At the r2SCAN+rVV10 level, C16H40CuN14 (space group No. 87) shows a volume of the conventional unit cell (142 atoms) of 1231 Å³ and a volume per atom of 8.670 Å³.

At the r2SCAN level, Na4YTi3Se8 (space group R-3m) shows a cell volume (hexagonal axes, 48 atoms) of 1086 Å³.

According to r2SCAN, ZnHg3As2Br2 (space group No. 7) has a unit cell volume of 524.6 Å³ and a number of atoms in the cell of 16.

According to MACE-MPA-0 (machine-learned potential), Cd3HfRh8 intermetallic (space group No. 156) has a unit cell volume of 196.1 Å³ and a number of formula units Z of 1.

At the r2SCAN level, Ca3Zn2S5 (calcium zinc sulfide) (space group No. 156) shows a conventional cell volume of 221.3 Å³, a number of atoms in the cell of 10 and a volume per atom of 22.13 Å³.

According to r2SCAN, SrS3 (space group P-421m) has a unit cell volume (8 atoms) of 180.7 Å³ and a volume per atom of 22.59 Å³.

According to SG4, Zr8AgAuGa2 (space group P422) has a volume of the conventional unit cell of 242.4 Å³ and a number of atoms in the cell of 12.

At the MACE-MPA-0 (a learned potential that was trained on PBE), at its own relaxed structure and not DFT's level, tetragonal BaC2 shows a cell volume (6 atoms) of 137.2 Å³.

At the r2SCAN level, LaTcPO (space group P4/nmm) shows a unit cell volume of 142.6 Å³ and a number of atoms in the cell of 8.

According to r2SCAN, Rb2LiZrOF5 (space group I4mm) has a cell volume (20 atoms) of 305.2 Å³.

At the PBEsol level, LiCuAg2Cl4 (space group Pmm2) shows a unit cell volume of 176.9 Å³ and a number of formula units Z of 1.

According to PBEsol, Hf5SnSi2 (hafnium tin silicide) (space group No. 140) has a volume of the unit cell (Z = 4) of 607.2 Å³.

According to PET-OMat-S (machine-learned potential), SnHgCuAgS4 (space group No. 82) has a volume of the conventional unit cell of 376.4 Å³ and a number of formula units Z of 2.

According to PBEsol, Al6InSb3As4 (space group No. 12) has a unit cell volume of 582.4 Å³ and a number of formula units Z of 2.

According to r2SCAN+U, Mg2V4O9 (magnesium vanadium oxide) (space group No. 9) has a volume of the unit cell of 599.4 Å³ and a number of atoms in the cell of 60.

At the MACE-MPA-0 (machine-learned potential) level, Ga2Al3PSb4 (space group C2) shows a cell volume V of 555.8 Å³ and a number of atoms in the cell of 20.

According to PBE, CuS (space group F-43m) has a volume of the unit cell (Z = 4) of 143.3 Å³.

According to r2SCAN+U, Tc3TiCu3CaO12 (space group No. 148) has a unit cell volume (hexagonal axes) of 626.4 Å³ and a number of atoms in the cell of 60.

According to r2SCAN+D3(BJ), Se2F (space group C2/m) has a volume of the unit cell of 236.0 Å³, a number of atoms in the cell of 12 and a volume per atom of 19.67 Å³.

According to r2SCAN, Zr3Sc2GeS10 (space group No. 12) has a unit-cell volume of 741.8 Å³, a number of formula units Z of 2 and a volume per atom of 23.18 Å³.

At the HSE06+D3(BJ) level, Sr4Te2BrCl3 (space group No. 8) shows a cell volume (20 atoms) of 627.0 Å³ and a volume per atom of 31.35 Å³.

According to TM, PbK2SeTe (space group No. 11) has a unit cell volume (10 atoms) of 398.4 Å³ and a volume per atom of 39.84 Å³.

According to r2SCAN, Sc3Se2SF3 (space group No. 155) has a cell volume (hexagonal axes, 27 atoms) of 412.6 Å³.

According to SOGGA, Cs4Ca2MgZnAs4 (space group I-42m) has a cell volume (24 atoms) of 757.1 Å³.